Sn$_{4}$TlZn$_{3}$Ba$_{2}$ (space group P$\bar{4}$m2) by PET-OMat-S (machine-learned potential) => unit cell volume (10 atoms) 282.5 Å³, volume per atom 28.25 Å³
OsZrTe (space group F$\bar{4}$3m) by r2SCAN meta-GGA => unit cell volume (Z = 4) 253.2 Å³, volume per atom 21.10 Å³
MnNi (space group P4/mmm) by PBE0 => unit cell volume (Z = 1) 25.88 Å³
CeSrNa$_{2}$Br$_{8}$ (space group P2/m) by r²SCAN+rVV10 => unit cell volume 403.0 Å³, number of atoms in the cell 12, volume per atom 33.58 Å³
TaZr$_{2}$Se$_{5}$Te (space group Cm) by vdW-DF3-opt1 => unit cell volume 439.5 Å³, number of atoms in the cell 18
CsKRb2Mg4As4 (space group I4mm) by r2SCAN meta-GGA => unit cell volume (24 atoms) 695.2 Å³, volume per atom 28.97 Å³
BiNi$_{2}$Y$_{2}$ (space group Cmmm) by r2SCAN meta-GGA => unit cell volume 210.9 Å³, number of formula units Z 2
famatinite-type In$_{0.75}$Ga$_{0.25}$As (space group I$\bar{4}$2m) by BEEF-vdW => unit cell volume 457.7 Å³, number of atoms in the cell 16, volume per atom 28.60 Å³